First-principles data

crystal  space group  case  theory  remark  result
Hf2ZrRh  P4/mmm, no. 123  -1.6% uniaxial strain along [110]  DFT (PBEsol)  -  DOS within ~0.2 eV of EF 0.890 states/eV per atom; average Fermi velocity 3.570 10⁵ m/s; ΔE vs. the undeformed cell 2.181 meV/atom; applied uniaxial stress (σ > 0 for tension) -2.199 GPa
Ca2Ag2Au3  C2/m, no. 12  -  r2SCAN meta-GGA  metallic, and in good metals electrons carry most of the heat  Pugh's ductility index (B/G) 3.09; longitudinal acoustic velocity 3.28 km/s; transverse sound velocity 1.56 km/s; vm 1.75 km/s; ΘD 188 K; lower limit of lattice thermal conductivity 0.46 W/(m·K)